First-principles data

CuGaSnS4 (I-4) by r2SCAN -> frequency of the highest polar LO mode 375 cm-1
anti-PbCl2-type cesium sulfide by r²SCAN and r²SCAN+rVV10 -> frequency of the highest polar LO mode 214 cm-1
GdNiSO7H3 (#62) by r²SCAN+U and HSE06 -> frequency of the highest polar LO mode 3637 cm-1
SnHfS3 (#62) by r²SCAN and r²SCAN+rVV10 -> frequency of the highest polar LO mode 337 cm-1